HgSeTe3Zn3 (Amm2), substitutional Ga on the Zn site (next to 1 Se and 3 Te), sublattice concentration 1/12 | DFT-r2SCAN | substitution energy 1.06 eV
GeSi2 (Pmna), Co substituting for Si (next to 4 Si), 1 in 16 | PET-OMat-S (machine-learned potential) | substitution energy 1.77 eV
Ni2PdPtSi2 (P4mm), substitutional Cu on the Ni site, sublattice concentration 1/8 | DFT-HSE06 | substitution energy 1.35 eV
N3NbSr2 (C2/c), substitutional Ir on the Nb site, sublattice concentration 1/4 | SCAN+rVV10 (remark: doubtful: it includes the strain energy of another functional's geometry) | substitution energy 5.83 eV
AsSSc2 (R-3m), substitutional Mo on the Sc site, sublattice concentration 1/14 | OFR2 (remark: doubtful: it includes the strain energy of another functional's geometry) | substitution energy 3.78 eV
CoZnSb (F-43m), Sn substituting for Sb, 1 in 8 | DFT-PBEsol | substitution energy 0.19 eV
Au2Mn (Pnma), substitutional Zn on the Mn site, sublattice concentration 1/8 | SevenNet-0 (machine-learned potential) (remark: doubtful: it relaxed to a cell whose proportions differ from the given one's by over 8%) | substitution energy -0.37 eV
Bi2KNbO6 (C2/c), substitutional Ba on the K site, sublattice concentration 1/4 | OFR2 (remark: doubtful: it includes the strain energy of another functional's geometry) | substitution energy -0.92 eV
S2Se2SnV (Cm), substitutional N on the Se site (next to 1 Sn and 2 V), sublattice concentration 1/12 | rVV10 | substitution energy 0.40 eV
C3Hf2Nb (P-3m1), substitutional Ta on the Hf site, sublattice concentration 1/8 | TM | substitution energy 0.60 eV
C5GeSi5Sn (P3), substitutional vanadium on the Si site (site 1 of 3), sublattice concentration 1/15 | DFT (LDA) (remark: doubtful: it includes the strain energy of another functional's geometry) | substitution energy 1.88 eV
K2PbTe4Zr (P2/m), substitutional Ti on the Zr site, sublattice concentration 1/4 | r2SCAN+rVV10 | substitution energy 1.19 eV
perovskite YGaO3 (Pnma), Ge substituting for O (4-fold site), 1 in 24 | MACE-MPA-0 (machine-learned potential) | substitution energy 8.74 eV
InAlO2 (R-3m), Ti substituting for Al, 1 in 7 | WC (remark: doubtful: it includes the strain energy of another functional's geometry) | substitution energy -0.26 eV
AuCo2Si4 (R-3m), substitutional Ge on the Si site (10-fold site), sublattice concentration 1/16 | MS2 (remark: doubtful: it includes the strain energy of another functional's geometry) | substitution energy 0.38 eV
Cd4S3Se (Pmn2_1), substitutional Al on the Cd site (site 1 of 3), sublattice concentration 1/16 | DFT-HSE06 (remark: doubtful: it includes the strain energy of another functional's geometry) | substitution energy 0.31 eV